Calculated properties

DFT (PBEsol) predicts that Mg2PdAg intermetallic (space group #225) has a lowest optical phonon at the zone centre (negative if imaginary) of 95.00 cm⁻¹, a mean linear thermal expansion coefficient at 300 K of 17.84 10⁻⁶/K, a mean Grüneisen parameter at 300 K of 1.995, a heat capacity at constant pressure at 300 K of 97.60 J/(mol K) and an entropy at 298.15 K of 142.68 J/(mol K).
r²SCAN+rVV10 gives Ag2FeSnSe4 (silver iron tin selenide) (space group #31) an isochoric heat capacity (50 K) of 88.0 J/(mol K), an isochoric heat capacity (100 K) of 146.4 J/(mol K), an isochoric heat capacity (200 K) of 182.4 J/(mol K), an isochoric heat capacity (298 K) of 191.2 J/(mol K), an isochoric heat capacity (600 K) of 197.6 J/(mol K) and an isochoric heat capacity (1000 K) of 198.4 J/(mol K).
r2SCAN meta-GGA gives Ra2Mn3Sb2O2 (space group #139) an energy above hull of 29 meV/atom, a cohesive energy of 4.00 eV/atom, a states at Fermi level of 0.08 per eV per atom, an unenhanced Sommerfeld coefficient of 1.71 mJ/(mol K²), a density of 7.10 g/cm³ and a formation energy with spin-orbit coupling of -1.405 eV/atom.
PBEsol+DMFT gives LuTiGe (lutetium titanium germanide) (space group #129) an electronic heat capacity coefficient γ of 6.684 mJ/(mol K²).
r2SCAN meta-GGA predicts that CrSnSe2 (chromium tin selenide) (space group #166) has an energy above hull of 81 meV/atom, a cohesive energy of 3.50 eV/atom, a states at Fermi level of 0.32 per eV per atom, an unenhanced Sommerfeld coefficient of 3.00 mJ/(mol K²), a density of 5.73 g/cm³ and a formation energy with spin-orbit coupling of -0.552 eV/atom.
PBEsol+DMFT predicts that NbCo4Al5 intermetallic (space group #123) has an electronic heat capacity coefficient γ of 12.24 mJ/(mol K²).
PBEsol+DMFT gives NbV2 intermetallic (space group #227) an electronic heat capacity coefficient γ of 19.020 mJ/(mol K²).
PBEsol+DMFT predicts that ZrMoSe2Te2 (space group #187) has an electronic heat capacity coefficient γ of 9.960 mJ/(mol K²).
r2SCAN meta-GGA predicts that Sc3AlN2 (scandium aluminum nitride) (space group #194) has a vibrational entropy (50 K) of 4.2 J/(mol K), a vibrational entropy (100 K) of 21.6 J/(mol K), a vibrational entropy (200 K) of 70.8 J/(mol K), a vibrational entropy (298 K) of 114.6 J/(mol K), a vibrational entropy (600 K) of 207.6 J/(mol K) and a vibrational entropy (1000 K) of 281.4 J/(mol K).
r2SCAN meta-GGA gives Pd5Zn4In intermetallic (space group #123) an energy above hull of 15 meV/atom, a cohesive energy of 3.46 eV/atom, a states at Fermi level of 0.34 per eV per atom, an unenhanced Sommerfeld coefficient of 8.0 mJ/(mol K²) and a density of 10.32 g/cm³.
r²SCAN+rVV10 predicts that amorphous La16.4Sr14.8Zr9.8O59 (remark: a learned potential made the glass) has a vibrational entropy at 300 K of 3.04 k_B per atom and a zero-point energy of 52.0 meV/atom.
r2SCAN meta-GGA predicts that Sc5Mg2Pd2Pt intermetallic (space group #127) has an energy above hull of 41 meV/atom, a cohesive energy of 4.41 eV/atom, a states at Fermi level of 0.68 per eV per atom, an unenhanced Sommerfeld coefficient of 16.0 mJ/(mol K²), a density of 5.40 g/cm³ and a formation energy with spin-orbit coupling of -0.658 eV/atom.
r2SCAN meta-GGA gives Co3Ir intermetallic (space group #65) an energy above hull of 39 meV/atom, a cohesive energy of 5.29 eV/atom, a states at Fermi level of 0.83 per eV per atom, an unenhanced Sommerfeld coefficient of 7.84 mJ/(mol K²), a density of 12.7 g/cm³ and a formation energy with spin-orbit coupling of 0.035 eV/atom.
r2SCAN meta-GGA predicts that Ba2MgSbO6 (space group #166) has an energy above hull of 108 meV/atom, a cohesive energy of 4.94 eV/atom, a states at Fermi level of 0.44 per eV per atom, an unenhanced Sommerfeld coefficient of 10.4 mJ/(mol K²), a density of 5.96 g/cm³ and a formation energy with spin-orbit coupling of -2.398 eV/atom.
r2SCAN meta-GGA gives Ca2RuGaN (calcium ruthenium gallium nitride) (space group #123) an energy above hull of 105 meV/atom, a cohesive energy of 4.19 eV/atom, a states at Fermi level of 0.27 per eV per atom, an unenhanced Sommerfeld coefficient of 3.15 mJ/(mol K²) and a density of 4.72 g/cm³.
PBEsol+DMFT predicts that Ti2CN (space group #51) has an electronic heat capacity coefficient γ of 4.200 mJ/(mol K²).
PBEsol+DMFT predicts that WCo intermetallic (space group #2) has an electronic heat capacity coefficient γ of 4.698 mJ/(mol K²).
r²SCAN+rVV10 gives magnesium fluoroborate (Mg(BF4)2) (space group #12) a vibrational entropy (50 K) of 21 J/(mol K), a vibrational entropy (100 K) of 65 J/(mol K), a vibrational entropy (200 K) of 146 J/(mol K), a vibrational entropy (298 K) of 212 J/(mol K), a vibrational entropy (600 K) of 363 J/(mol K) and a vibrational entropy (1000 K) of 491 J/(mol K).
r²SCAN+rVV10 gives K2AgGeBr6 (space group #14) an energy above hull of 29 meV/atom, a cohesive energy of 2.91 eV/atom, a states at Fermi level of 0.18 per eV per atom, an unenhanced Sommerfeld coefficient of 4.2 mJ/(mol K²) and a density of 4.17 g/cm³.
r²SCAN+U predicts that Ba2Fe2Ti4O13 (barium iron titanium oxide) (space group #12) has an isochoric heat capacity (50 K) of 57 J/(mol K), an isochoric heat capacity (100 K) of 162 J/(mol K), an isochoric heat capacity (200 K) of 321 J/(mol K), an isochoric heat capacity (298 K) of 405 J/(mol K), an isochoric heat capacity (600 K) of 487 J/(mol K) and an isochoric heat capacity (1000 K) of 510 J/(mol K).
ab initio molecular dynamics (r²SCAN, at a learned potential's melting point) gives PrRhIn intermetallic (space group #189) a heat of fusion by ab initio dynamics of 69.3 kJ/mol, a change of volume on melting of 7.5 %, a volume of the crystal at the calculated melting point, by ab initio dynamics of 24.14 Å³ per atom, a density of the melt at the calculated melting point, by ab initio dynamics of 7.65 g/cm³, a mean diffusion coefficient of the melt's atoms at the calculated melting point, by ab initio dynamics of 1.4 10⁻⁵ cm²/s and a density of states at the Fermi level of the melt at the calculated melting point, by ab initio dynamics of 0.64 per eV and atom.
r²SCAN+rVV10 gives amorphous SiC9 (3.235 g/cc) (remark: a learned potential made the glass) a vibrational entropy at 300 K of 0.583 k_B per atom and a zero-point energy of 157 meV/atom.
r2SCAN meta-GGA predicts that In3PAs2 (space group #44) has a lowest optical phonon at the zone centre (negative if imaginary) of 56.48 cm⁻¹, a mean linear thermal expansion coefficient at 300 K of 5.179 10⁻⁶/K, a mean Grüneisen parameter at 300 K of 0.673, a heat capacity at constant pressure at 300 K of 140.64 J/(mol K) and an entropy at 298.15 K of 216.78 J/(mol K).
r²SCAN+rVV10 gives BiSn5Se7 (bismuth tin selenide) (space group #63) an energy above hull of 48 meV/atom, a cohesive energy of 3.40 eV/atom, a states at Fermi level of 0.37 per eV per atom, an unenhanced Sommerfeld coefficient of 11.2 mJ/(mol K²), a density of 6.43 g/cm³ and a formation energy with spin-orbit coupling of -0.397 eV/atom.
PBEsol+DMFT predicts that RuPt intermetallic (space group #123) has an electronic heat capacity coefficient γ of 7.344 mJ/(mol K²).
r2SCAN meta-GGA gives Mg6CuGa2 intermetallic (space group #189) an energy above hull of 23 meV/atom, a cohesive energy of 2.33 eV/atom, a states at Fermi level of 0.34 per eV per atom, an unenhanced Sommerfeld coefficient of 7.29 mJ/(mol K²) and a density of 3.39 g/cm³.
PBEsol, harmonic, at constant volume predicts that ThPtAl6 (space group P4/mmm) (element: Al) has a harmonic heat capacity at 298 K by PBEsol of 178.4 J/(mol K).
r2SCAN meta-GGA gives Cu4Se3Br (space group Pmn21) an energy above hull of 24 meV/atom, a cohesive energy of 3.29 eV/atom, a states at Fermi level of 0.65 per eV per atom, an unenhanced Sommerfeld coefficient of 12.24 mJ/(mol K²) and a density of 5.66 g/cm³.
r2SCAN meta-GGA gives V6RuIr5 intermetallic (space group #10) an energy above hull of 60 meV/atom, a cohesive energy of 6.33 eV/atom, a states at Fermi level of 0.81 per eV per atom, an unenhanced Sommerfeld coefficient of 22.9 mJ/(mol K²), a density of 13.8 g/cm³ and a formation energy with spin-orbit coupling of -0.501 eV/atom.
PET-OMat, anharmonic (SCPH), at 300 K, on a structure that the potential relaxed and DFT didn't gives MnGaO3 (manganese gallium oxide) (space group #2) (temperature: 300) a volume at 300 K by SCPH in a learned potential of 11.58 Å³ per atom and a vibrational entropy at 300 K by SCPH in a learned potential of 92.5 J/(mol K).
r2SCAN meta-GGA gives GdAl intermetallic (space group #57) an energy above hull of 26 meV/atom, a cohesive energy of 4.25 eV/atom, a states at Fermi level of 0.58 per eV per atom, an unenhanced Sommerfeld coefficient of 2.74 mJ/(mol K²) and a density of 6.33 g/cm³. In experiments on it, the density is 6.374 g/cm³ (rhombic, X-ray density).
PBEsol+DMFT predicts that the (100) surface of Co2Zn2Ga intermetallic (space group #127) (11.8-Å-thick slab) has an electronic heat capacity coefficient γ of 17.250 mJ/(mol K²).